compound; symmetry; functional; result
U(BH4)3; Fm-3c; r2SCAN; "6d-projected electron count per U site in the occupied bands 1.6; mean energy of the filled uranium 6d states measured from the valence band edge -6.12 eV; 5f-projected electron count per U site in the occupied bands 3.2; mean energy of the filled uranium 5f states measured from the valence band edge -0.17 eV; 2p-projected electron count per B site in the occupied bands 2.6; mean energy of the filled boron 2p states measured from the valence band edge -4.97 eV"
Nb₃Rh₄In; Pmma, no. 51; r2SCAN; "5p-projected electron count per In site in the occupied bands 2.3; barycentre of the filled part of the In 5p band referenced to the Fermi energy -3.58 eV"
rhombohedral BS; -; r2SCAN+rVV10; "2p-projected electron count per B site in the occupied bands 2.3; 3p-projected electron count per S site in the occupied bands 4.1; mean energy of the filled sulfur 3p states measured from the valence band edge -4.98 eV"
CoWO₃F₂; Cmcm, no. 63; r2SCAN+U; "3d-projected electron count per Co site in the occupied bands 7.1; mean energy of the filled cobalt 3d states measured from the valence band edge -2.44 eV; 5d-projected electron count per W site in the occupied bands 3.0; mean energy of the filled tungsten 5d states measured from the valence band edge -4.78 eV; 2p-projected electron count per O site in the occupied bands 4.8; mean energy of the filled oxygen 2p states measured from the valence band edge -3.14 eV"
La₆ZnSb₂; P6̄2m, no. 189; r2SCAN+rVV10; "5s-projected electron count per Sb site in the occupied bands 1.5; barycentre of the filled part of the Sb 5s band referenced to the Fermi energy -9.35 eV; 5p-projected electron count per Sb site in the occupied bands 3.7; barycentre of the filled part of the Sb 5p band referenced to the Fermi energy -2.68 eV"
Y2Pd5Ga; I4mm; r2SCAN; "4p-projected electron count per Ga site in the occupied bands 2.2; barycentre of the filled part of the Ga 4p band referenced to the Fermi energy -3.10 eV"
Li₆AmO₆; R3̄m, no. 166; r2SCAN; "6d-projected electron count per Am site in the occupied bands 1.6; mean energy of the filled americium 6d states measured from the valence band edge -3.35 eV; 5f-projected electron count per Am site in the occupied bands 5.7; mean energy of the filled americium 5f states measured from the valence band edge -1.69 eV; 2p-projected electron count per O site in the occupied bands 5.0; mean energy of the filled oxygen 2p states measured from the valence band edge -2.23 eV"
Ba₃Sc₂O₆; I4/mmm, no. 139; r2SCAN; "5p-projected electron count per Ba site in the occupied bands 5.9; mean energy of the filled barium 5p states measured from the valence band edge -10.95 eV; 3d-projected electron count per Sc site in the occupied bands 1.3; mean energy of the filled scandium 3d states measured from the valence band edge -2.10 eV; 2p-projected electron count per O site in the occupied bands 5.2; mean energy of the filled oxygen 2p states measured from the valence band edge -1.66 eV"
K2Cu3CdF12; R-3m; r2SCAN; "3p-projected electron count per K site in the occupied bands 6.0; barycentre of the filled part of the K 3p band referenced to the Fermi energy -12.08 eV; 3d-projected electron count per Cu site in the occupied bands 8.8; barycentre of the filled part of the Cu 3d band referenced to the Fermi energy -3.95 eV; 4d-projected electron count per Cd site in the occupied bands 9.9; barycentre of the filled part of the Cd 4d band referenced to the Fermi energy -6.76 eV"
La₃YMg₄; P4/mmm, no. 123; r2SCAN; "5d-projected electron count per La site in the occupied bands 2.8; barycentre of the filled part of the La 5d band referenced to the Fermi energy -1.10 eV; 4f-projected electron count per La site in the occupied bands 0.1; barycentre of the filled part of the La 4f band referenced to the Fermi energy -0.64 eV; 4d-projected electron count per Y site in the occupied bands 2.4; barycentre of the filled part of the Y 4d band referenced to the Fermi energy -1.05 eV"
La3CeCu2O8; P4mm; r2SCAN+U; "4f-projected electron count per Ce site in the occupied bands 0.9; barycentre of the filled part of the Ce 4f band referenced to the Fermi energy -1.95 eV; 3d-projected electron count per Cu site in the occupied bands 9.4; barycentre of the filled part of the Cu 3d band referenced to the Fermi energy -2.72 eV; 2p-projected electron count per O site in the occupied bands 4.8; barycentre of the filled part of the O 2p band referenced to the Fermi energy -3.50 eV"
KLi₂VO₄; I4̄2m, no. 121; r2SCAN; "3p-projected electron count per K site in the occupied bands 6.0; mean energy of the filled potassium 3p states measured from the valence band edge -10.57 eV; 3d-projected electron count per V site in the occupied bands 3.0; mean energy of the filled vanadium 3d states measured from the valence band edge -2.60 eV; 2p-projected electron count per O site in the occupied bands 5.0; mean energy of the filled oxygen 2p states measured from the valence band edge -1.50 eV"
Sr₂Ru₂Ga₃; C2/m, no. 12; r2SCAN; "4d-projected electron count per Ru site in the occupied bands 7.7; barycentre of the filled part of the Ru 4d band referenced to the Fermi energy -1.73 eV; 4s-projected electron count per Ga site in the occupied bands 1.2; barycentre of the filled part of the Ga 4s band referenced to the Fermi energy -6.51 eV; 4p-projected electron count per Ga site in the occupied bands 2.3; barycentre of the filled part of the Ga 4p band referenced to the Fermi energy -2.69 eV"
NaGe(CO₃)(PO₄); P2₁/m, no. 11; r2SCAN; "4s-projected electron count per Ge site in the occupied bands 0.6; mean energy of the filled germanium 4s states measured from the valence band edge -9.11 eV; 4p-projected electron count per Ge site in the occupied bands 1.0; mean energy of the filled germanium 4p states measured from the valence band edge -6.17 eV; 2p-projected electron count per C site in the occupied bands 1.4; mean energy of the filled carbon 2p states measured from the valence band edge -5.06 eV"
HfNiRhIr; Pmmm, no. 47; r2SCAN; "5d-projected electron count per Ir site in the occupied bands 8.0; barycentre of the filled part of the Ir 5d band referenced to the Fermi energy -2.94 eV"
Zn₅Ga₂Al₄; C2/m, no. 12; r2SCAN; "3p-projected electron count per Al site in the occupied bands 2.4; barycentre of the filled part of the Al 3p band referenced to the Fermi energy -3.98 eV"